DFT results

optB86b-vdW gives Bi2Ge3Te6 (R3m) a unit cell volume (hexagonal axes, Z = 3) of 1007 Å³ and a volume per atom of 30.53 Å³. HSE12s predicts that LaRhP (I41md) has a cell volume V of 242.8 Å³ and a number of formula units Z of 4. DFT (PBEsol) gives La2Ag3Cu (Cm) a unit-cell volume of 267.2 Å³, a number of formula units Z of 2 and a volume per atom of 22.27 Å³. DFT (r2SCAN) predicts that BaCrS2 (P4/nmm) has a unit-cell volume of 194.9 Å³ and a number of atoms in the cell of 8. DFT (PBEsol) predicts that LaSbO4 (Cmc21) has a unit-cell volume (24 atoms) of 325.4 Å³. r²SCAN+D3(BJ)-ATM predicts that LaAuAlSi2 (I4mm) has a volume of the unit cell of 196.4 Å³ and a number of formula units Z of 2. hybrid DFT (HSE06) gives SnSi3 (Cm) a cell volume (16 atoms) of 372.8 Å³ and a volume per atom of 23.30 Å³. rev-vdW-DF2 predicts that Cr2Se2Te (R3m) has a unit cell volume (hexagonal axes) of 319.0 Å³ and a number of formula units Z of 3. PET-MAD-S 1.6 (machine-learned potential) gives Cs4Na2SbP (P-6m2) a unit cell volume of 337.5 Å³, a number of atoms in the cell of 8 and a volume per atom of 42.19 Å³. DFT (PBEsol) predicts that CuGePSe (R3m) has a unit-cell volume (hexagonal axes) of 241.2 Å³ and a number of formula units Z of 3. DFT (r2SCAN) gives Ba3Cu2F12 (Pnnm) a unit cell volume (68 atoms) of 977.8 Å³. MACE-MPA-0 (machine-learned potential) gives Ta2AlC MAX phase (P63/mmc) a cell volume V (8 atoms) of 115.0 Å³. DFT (PBEsol) predicts that HfTiV2O8 (C222) has a cell volume of 278.0 Å³, a number of atoms in the cell of 24 and a volume per atom of 11.58 Å³. MACE-MPA-0 (machine-learned potential) predicts that NaRuO3 (P21/m) has a unit cell volume of 126.3 Å³ and a number of atoms in the cell of 10. WC gives NaYS2 (P-3m1) a volume of the unit cell (Z = 1) of 90.30 Å³. DFT (r2SCAN) predicts that HfWSi4 (Cmmm) has a unit-cell volume (12 atoms) of 175.1 Å³. PET-MAD-S 1.6 (machine-learned potential) predicts that SiC5 (P3m1) has a volume of the conventional unit cell (Z = 1) of 42.98 Å³. PBE+D3(BJ) predicts that CsCdBr3 (P63/mmc) has a unit cell volume of 341.3 Å³, a number of atoms in the cell of 10 and a volume per atom of 34.13 Å³. rVV10 gives C13H10N4O5 (C2) a cell volume V of 614.6 Å³ and a number of formula units Z of 2. DFT (r2SCAN) gives Ti3Co4Cu (R-3m) a volume of the conventional unit cell (hexagonal axes) of 300.0 Å³ and a number of atoms in the cell of 24. DFT (PBEsol) gives MgGa2Al2 (I4/mmm) a unit cell volume of 186.1 Å³, a number of atoms in the cell of 10 and a volume per atom of 18.61 Å³. DFT (r2SCAN) predicts that YMg3Rh (P21/m) has a volume of the unit cell (10 atoms) of 218.3 Å³. hybrid DFT (HSE06) predicts that BaNi3 (R-3m) (remark: doubtful: the cells may be in different spin or electronic states, so their differences needn't come from the stated change) has a unit cell volume (hexagonal axes, Z = 3) of 228.9 Å³. DFT (r2SCAN) gives Pb2LaNbO6 (C2/m) a unit cell volume of 311.3 Å³ and a number of formula units Z of 2. PET-OMat-S (machine-learned potential) gives Ba6Te2S3Se (C2) a conventional cell volume (Z = 2) of 907.4 Å³. HISS predicts that TiNb2In (P42/mmc) has a unit cell volume of 145.4 Å³ and a number of formula units Z of 2. PET-OMat-S (machine-learned potential) gives Fe2Pd (P-3m1) a conventional cell volume of 39.99 Å³ and a number of formula units Z of 1. DFT (r2SCAN) gives Ba2ZnMoO6 (Fm-3m) a unit cell volume (40 atoms) of 533.6 Å³ and a volume per atom of 13.34 Å³. r²SCAN+D3(BJ) gives BaI2 (P-62m) a unit cell volume of 375.6 Å³ and a number of atoms in the cell of 9. DFT (PBEsol) predicts that K2SnHfSe4 (P-1) has a unit-cell volume of 429.0 Å³ and a number of atoms in the cell of 16. DFT (PBE) gives Cu2Se (Cmcm) a volume of the conventional unit cell (Z = 4) of 222.3 Å³. DFT (r2SCAN) predicts that Mg8Ti3NbCO7N4 (P3m1) has a cell volume V of 230.2 Å³ and a number of atoms in the cell of 24.